Simulation summary

| Crystal | Symmetry | Method | Result |
|---|---|---|---|
| MgCrV(PO$_{4}$)$_{2}$F$_{2}$ | P$\bar{1}$ | r²SCAN+U | per-axis rms displacement of Mg atoms from equilibrium at 298 K 0.082 angstrom; per-axis rms displacement of Cr atoms from equilibrium at 298 K 0.063 angstrom; per-axis rms displacement of V atoms from equilibrium at 298 K 0.066 angstrom; per-axis rms displacement of P atoms from equilibrium at 298 K 0.065 angstrom; per-axis rms displacement of O atoms from equilibrium at 298 K 0.092 angstrom; per-axis rms displacement of F atoms from equilibrium at 298 K 0.086 angstrom |
| Ti$_{6}$RuBi$_{2}$ | P$\bar{6}$2m | DFT-r2SCAN | Ti 3d partial density of states at the Fermi level per eV per Ti atom 0.88; Ru 4d partial density of states at the Fermi level per eV per Ru atom 0.50; Bi 6s partial density of states at the Fermi level per eV per Bi atom 0.004; Bi 6p partial density of states at the Fermi level per eV per Bi atom 0.059 |